First-principles data

Task: estimate the r2SCAN with independent particles and HSE06's gap, where absorption reaches 1 per μm result for wollastonite-type CaGeO<sub>3</sub> (remark: by direct transitions alone, 0.24 eV above the indirect gap).
Answer: threshold energy hν for an absorption coefficient of 1 per micron 5.68 eV

Q: What does r2SCAN+rVV10 with independent particles and HSE06's gap, where absorption reaches 1 per μm give for SnGa<sub>2</sub>Se<sub>3</sub> in P3m1, trigonal (remark: by direct transitions alone, 0.37 eV above the indirect gap)?
A: The threshold energy hν for an absorption coefficient of 1 per micron is 1.85 eV.

Task: estimate the r2SCAN+D4 with independent particles and HSE06's gap, where absorption reaches 1 per μm result for SiAs<sub>2</sub> in Pnma, orthorhombic.
Answer: threshold energy hν for an absorption coefficient of 1 per micron 1.95 eV